First-principles data

Within DFT (r2SCAN), TiCuAg (P4/nmm) is found to have an atomic volume of 15.3 A^3/atom.
Within MACE-MPA-0 (machine-learned potential), monoclinic TaIr6Ni2 (C2/m) (remark: without LO-TO splitting) is found to have a highest phonon wavenumber at q = 0 (without LO–TO splitting) of 184 cm^-1.
the tetragonal YPS4(101) surface (I41/acd) (terminated by 3 S over Y2S2 and 2 S, from the bulk band edges) was studied in DFT (r2SCAN), where its conduction band minimum below the vacuum level equals 3.70 eV.
Within r2SCAN+rVV10 and r2SCAN, tetragonal ordered Mg0.25Hg0.75Te (I-42m) (remark: signs depend on the cell's orientation) is found to have an e14 component of the piezoelectric stress tensor of 0.09 C m⁻² and an e36 component of the piezoelectric stress tensor of 0.09 C m⁻².
Within a learned potential, harmonic, on a structure that the potential relaxed and DFT didn't, monoclinic ordered K0.75Li0.25InSe2 (C2) is found to have a lowest Γ-point optical phonon frequency from a machine-learned potential (negative if imaginary) of -73 cm^-1, a highest Γ-point phonon frequency without LO-TO splitting (machine-learning potential) of 279 cm^-1, a lowest vibrational wavenumber among modes that double the unit cell (machine-learned force field, negative when imaginary) of -64 cm^-1, an imaginary soft-mode frequency from an ML potential (most negative value, 0 if none) of -73 cm^-1 and a highest phonon frequency from a machine-learned interatomic potential of 297 cm^-1.
AgSnBi (P-43m) was studied in PET-OMat-S (machine-learned potential), where its ΔHf equals 0.06 eV/atom.
AgZn2AlTe4 (I-42m) was studied in r2SCAN+rVV10, where its Vzz at the Al nucleus equals -0.39 ×10²¹ V/m², its aluminum electric field gradient (EFG) asymmetry parameter equals 0.00, its Al quadrupolar coupling constant CQ (absolute value) equals 1.37 MHz, its frequency of the uppermost Al NQR line equals 0.412 MHz, its Vzz at the Te nucleus equals -15.6 ×10²¹ V/m² and its tellurium electric field gradient (EFG) asymmetry parameter equals 0.60.
Within r2SCAN+rVV10, Ccce AuSn4(010) on P-6m2 LiPd(0001) is found to have a work of interfacial separation of 1.96 J m-2, a minimum atom–atom distance between film and substrate of 2.60 Å and a work function difference (AuSn4 minus LiPd) of -0.84 eV.
Within r2SCAN+rVV10 with HSE06 band edges, As vacancy in In3AlAs4 (P-43m) (in the growth that favours it most) (remark: further charges may be stable) is found to have a defect formation energy at mid-gap of 2.08 eV.
half-Heusler TiPtSn (600 K) was studied in DFT (r2SCAN), where its frequency at 50% cumulative lattice thermal conductivity equals 53 cm^-1 and its frequency at 90% cumulative lattice thermal conductivity equals 117 cm^-1.
A sheet of ZnIn2Se4 (P3m1) (2 layers) was studied in PET-OMat-S+D3(BJ) (machine-learned potential), where its cleavage energy equals 0.53 J m-2.
Within hybrid DFT (HSE06), brownmillerite Sr2MnGaO5 is found to have a theoretical band gap of 2.88 eV.